Computed values

1. Ni2CoFe in Pm: PBEsol (remark: doubtful: it relaxed to a cell whose proportions differ from the given one's by over 8%; another spin order may be lower) magnetic moment 5.37 μB per formula unit
2. Ba2BeUS5 in Cmc21: r²SCAN+rVV10 total spin moment per formula unit 0.00 μB
3. Cu2In2Se3S in C2: r²SCAN+rVV10 net magnetic moment 0.00 μB per formula unit
4. YAlSi3 in Imma: PBEsol net moment 0.00 μB/formula unit
5. RuCaO4 in I41/amd: r2SCAN total magnetic moment 0.00 μB/formula unit
6. Zr30In5CBi18 in P-31m: r2SCAN magnetic moment per formula unit 0.00 μB
7. NiAgF2 in R-3m: r²SCAN+U+rVV10 magnetic moment per formula unit 2.0 μB
8. USr2RbSe5 in Immm: r²SCAN+rVV10 magnetic moment per formula unit 0.00 μB
9. GaHgSbTe in Pmn21: r²SCAN+rVV10 total spin moment 0.00 μB/formula unit
10. NbSi2N4 in P63/mmc: r2SCAN magnetic moment per formula unit 0.00 μB
11. SrAg3Cs4F12 in Im-3: PBE total magnetization 1.0 μB per formula unit
12. Zn3BeCu4 in P4/mmm: r2SCAN total magnetic moment 0.00 μB per formula unit
13. Mn8Te3Se5 in Cm: LDA (remark: not the ground state) magnetic moment per formula unit 23.11 μB
14. Co2Sc in P63/mmc: PBEsol net moment 0.92 μB/formula unit
15. RhAs4 in P21/m: r²SCAN+rVV10 magnetic moment 0.00 μB/formula unit
16. RuTiAs in P-62m: r2SCAN total spin moment per formula unit 0.00 μB
17. Ge2NbN4 in P63/mmc: r2SCAN (remark: the magnetic order is undecided) total magnetic moment per formula unit 0.89 μB
18. Cu7S6 in R-3m: r2SCAN magnetic moment 0.00 μB per formula unit
19. Ir2CsGeSb in I4mm: r2SCAN total magnetic moment 0.00 μB/formula unit
20. IrCrO4 in P-421m: PBE net magnetic moment 0.00 μB/formula unit
21. W3Ti2SbAs9 in C2/m: r2SCAN total spin moment per formula unit 0.00 μB
22. Cs3Sb2Br9 in P-3m1: r²SCAN+rVV10 total magnetic moment 0.00 μB per formula unit
23. Rb2SnO3 in Cmcm: HSEsol magnetic moment 0.00 μB per formula unit
24. Ga14Au8K in I4/mmm: r²SCAN+rVV10 net moment 0.00 μB/formula unit